Computed values

Cu5Ga4 [P-1, #2] was studied in DFT (r2SCAN), where its plasma frequency equals 7.73 eV, its rms Fermi velocity equals 10.4 ×10⁵ m/s, its resistivity times mean free path equals 9.07 ×10⁻¹⁶ Ω m², its lowest plasma frequency equals 6.51 eV, its highest plasma frequency equals 8.45 eV and its resistivity times mean free path along best axis equals 7.56 ×10⁻¹⁶ Ω m². Within DFT (r2SCAN), Hf3Pd12Au [P4/mmm, #123] is found to have a plasma frequency of 3.68 eV, a rms Fermi velocity of 5.91 ×10⁵ m/s, a resistivity times mean free path of 23.7 ×10⁻¹⁶ Ω m², a lowest plasma frequency of 2.47 eV, a highest plasma frequency of 4.15 eV and a resistivity times mean free path along best axis of 19.1 ×10⁻¹⁶ Ω m². Within DFT (r2SCAN), MgPd2Cu2 [C2/m, #12] is found to have a plasma frequency of 6.53 eV, a rms Fermi velocity of 8.08 ×10⁵ m/s, a resistivity times mean free path of 9.74 ×10⁻¹⁶ Ω m², a lowest plasma frequency of 6.42 eV, a highest plasma frequency of 6.65 eV and a resistivity times mean free path along best axis of 9.08 ×10⁻¹⁶ Ω m². ScNiRuSn [F-43m] was studied in DFT (r2SCAN), where its plasma frequency equals 3.73 eV, its rms Fermi velocity equals 4.83 ×10⁵ m/s, its resistivity times mean free path equals 18.3 ×10⁻¹⁶ Ω m² and its spin polarisation of current equals 91 %. Within DFT (r2SCAN), LuRu2 [P63/mmc, #194] is found to have a plasma frequency of 3.88 eV, a rms Fermi velocity of 3.12 ×10⁵ m/s, a resistivity times mean free path of 11.2 ×10⁻¹⁶ Ω m², a lowest plasma frequency of 3.50 eV, a highest plasma frequency of 4.55 eV and a resistivity times mean free path along best axis of 7.64 ×10⁻¹⁶ Ω m². Pr2Fe17N3 [R-3m] was studied in DFT (r2SCAN), where its plasma frequency equals 1.89 eV, its rms Fermi velocity equals 2.27 ×10⁵ m/s, its resistivity times mean free path equals 34.8 ×10⁻¹⁶ Ω m², its lowest plasma frequency equals 1.73 eV, its highest plasma frequency equals 2.18 eV and its resistivity times mean free path along best axis equals 28.1 ×10⁻¹⁶ Ω m². Ca4Pt2In5 [P2/m, #10] was studied in DFT (r2SCAN), where its plasma frequency equals 4.75 eV, its rms Fermi velocity equals 6.76 ×10⁵ m/s, its resistivity times mean free path equals 16.2 ×10⁻¹⁶ Ω m², its lowest plasma frequency equals 4.09 eV, its highest plasma frequency equals 5.30 eV and its resistivity times mean free path along best axis equals 13.8 ×10⁻¹⁶ Ω m². Within DFT (r2SCAN), Sc5Al4 [P63/mcm, #193] is found to have a plasma frequency of 2.03 eV, a rms Fermi velocity of 1.98 ×10⁵ m/s, a resistivity times mean free path of 26.4 ×10⁻¹⁶ Ω m², a lowest plasma frequency of 1.53 eV, a highest plasma frequency of 2.76 eV and a resistivity times mean free path along best axis of 15.4 ×10⁻¹⁶ Ω m². Sc4SnN3 [P63/mmc, #194] was studied in DFT (r2SCAN), where its plasma frequency equals 3.33 eV, its rms Fermi velocity equals 5.97 ×10⁵ m/s, its resistivity times mean free path equals 27.0 ×10⁻¹⁶ Ω m², its lowest plasma frequency equals 1.75 eV, its highest plasma frequency equals 3.89 eV and its resistivity times mean free path along best axis equals 19.9 ×10⁻¹⁶ Ω m². Within DFT (r2SCAN), Ni6AuZnN2 [Fm-3m, #225] is found to have a plasma frequency of 3.74 eV, a rms Fermi velocity of 2.55 ×10⁵ m/s, a resistivity times mean free path of 10.2 ×10⁻¹⁶ Ω m² and a spin polarisation of current of -6 %.